{"compound": "CrRh7", "space_group": "Fm-3m", "method": "r2SCAN", "magnetic moment per formula unit [μB]": 1.70}
{"compound": "Al7W8TcO32", "space_group": "Cm", "method": "r2SCANh", "remark": "the magnetic order is undecided", "M_tot per f.u. [μ_B]": 2.00}
{"compound": "Fe3Ge2O8", "space_group": "Pnnm", "method": "r2SCAN+U", "total spin moment [μB per formula unit]": 0.00}
{"compound": "Ca2CuF8", "space_group": "C2/m", "method": "r2SCAN", "total magnetic moment [μB per formula unit]": 0.00}